Computed values

Task: estimate the r²SCAN with HSE06 band edges result for Co on Mg's site in α-Mg2V2O7 in P21/c (site 4e at 0.15 0.12 0.46).
Answer: (+1/+2) double donor level below the conduction band 4.11 eV, (0/+1) donor level above the valence band 2.13 eV, (0/+1) donor level below the conduction band 2.65 eV and (−1/0) acceptor level above the valence band 4.01 eV